First-principles data

At the r2SCAN level, La2Rh3Ga5 (space group Ibam) shows a permittivity at 633 nm (ε1) of -1.1 and a permittivity at 633 nm (ε2) of 17. At the r2SCAN level, TaIrSi (space group P21/m) shows a permittivity at 633 nm (ε1) of 13 and a permittivity at 633 nm (ε2) of 26. At the r2SCAN level, MnPdAu2 (space group P4/mmm) shows a permittivity at 633 nm (ε1) of -7.3 and a permittivity at 633 nm (ε2) of 21. At the r2SCAN level, DyRh3C (space group Pm-3m) shows a permittivity at 633 nm (ε1) of 16 and a permittivity at 633 nm (ε2) of 21.